First-principles data

formula; space group; theory; computed band gap (including any spin-orbit correction) minus the self-trapped electron level depth [eV]
Ta4Sr5O15; P-3c1; derived from HSE06, and from the study of self-trapping (r²SCAN, with the carrier's self-interaction removed), with any spin-orbit correction; 3.90